DFT results

When ScY₃ (space group #44) is calculated with r²SCAN, the ε2 at 3 eV excluding the intraband (Drude) term is 9.7 and the ε2 at 5 eV excluding the intraband (Drude) term is 3.9.
We ran r²SCAN on Pd₄Ti₃P₄ (space group #6) and found that its ε2 at 0.5 eV excluding the intraband (Drude) term is 32, its ε2 at 0.75 eV excluding the intraband (Drude) term is 34, its ε2 at 1 eV excluding the intraband (Drude) term is 36, its ε2 at 1.25 eV excluding the intraband (Drude) term is 33, its ε2 at 1.5 eV excluding the intraband (Drude) term is 27 and its ε2 at 2 eV excluding the intraband (Drude) term is 22.
We ran r²SCAN on Rh₃PrB₂ (space group #191) and found that its ε2 at 3 eV excluding the intraband (Drude) term is 13 and its ε2 at 5 eV excluding the intraband (Drude) term is 7.9.
We ran r²SCAN on Cu3Au-type ZnPt₃ and found that its ε2 at 3 eV excluding the intraband (Drude) term is 12 and its ε2 at 5 eV excluding the intraband (Drude) term is 4.8.
When Co₆ScSi₆ (space group #191) is calculated with r²SCAN, the ε2 at 0.5 eV excluding the intraband (Drude) term is 62, the ε2 at 0.75 eV excluding the intraband (Drude) term is 29, the ε2 at 1 eV excluding the intraband (Drude) term is 22, the ε2 at 1.25 eV excluding the intraband (Drude) term is 22, the ε2 at 1.5 eV excluding the intraband (Drude) term is 28 and the ε2 at 2 eV excluding the intraband (Drude) term is 8.6.
When TiCuRbSe₂S (space group #63) is calculated with r²SCAN, the ε2 at 3 eV excluding the intraband (Drude) term is 4.1 and the ε2 at 5 eV excluding the intraband (Drude) term is 4.9.
When Ni₉ScSb₂ (space group #123) is calculated with r²SCAN, the ε2 at 0.5 eV excluding the intraband (Drude) term is 55, the ε2 at 0.75 eV excluding the intraband (Drude) term is 66, the ε2 at 1 eV excluding the intraband (Drude) term is 49, the ε2 at 1.25 eV excluding the intraband (Drude) term is 48, the ε2 at 1.5 eV excluding the intraband (Drude) term is 41 and the ε2 at 2 eV excluding the intraband (Drude) term is 23.
When Mg₄Y₃Ca (space group #123) is calculated with r²SCAN, the ε2 at 0.5 eV excluding the intraband (Drude) term is 59, the ε2 at 0.75 eV excluding the intraband (Drude) term is 29, the ε2 at 1 eV excluding the intraband (Drude) term is 18, the ε2 at 1.25 eV excluding the intraband (Drude) term is 16, the ε2 at 1.5 eV excluding the intraband (Drude) term is 17 and the ε2 at 2 eV excluding the intraband (Drude) term is 14.
We ran r²SCAN on TiLaGe (space group #139) and found that its ε2 at 0.5 eV excluding the intraband (Drude) term is 19, its ε2 at 0.75 eV excluding the intraband (Drude) term is 21, its ε2 at 1 eV excluding the intraband (Drude) term is 21, its ε2 at 1.25 eV excluding the intraband (Drude) term is 21, its ε2 at 1.5 eV excluding the intraband (Drude) term is 20 and its ε2 at 2 eV excluding the intraband (Drude) term is 17.
We ran r²SCAN on PrMgSn (space group I4/mmm) and found that its ε2 at 0.5 eV excluding the intraband (Drude) term is 28, its ε2 at 0.75 eV excluding the intraband (Drude) term is 25, its ε2 at 1 eV excluding the intraband (Drude) term is 22, its ε2 at 1.25 eV excluding the intraband (Drude) term is 19, its ε2 at 1.5 eV excluding the intraband (Drude) term is 15 and its ε2 at 2 eV excluding the intraband (Drude) term is 15.
When Mn₆CrGe₆ (space group #191) is calculated with r²SCAN, the ε2 at 0.5 eV excluding the intraband (Drude) term is 62, the ε2 at 0.75 eV excluding the intraband (Drude) term is 37, the ε2 at 1 eV excluding the intraband (Drude) term is 29, the ε2 at 1.25 eV excluding the intraband (Drude) term is 24, the ε2 at 1.5 eV excluding the intraband (Drude) term is 18 and the ε2 at 2 eV excluding the intraband (Drude) term is 23.
When PtHf₃C (space group #63) is calculated with r²SCAN, the ε2 at 3 eV excluding the intraband (Drude) term is 8.3 and the ε2 at 5 eV excluding the intraband (Drude) term is 10.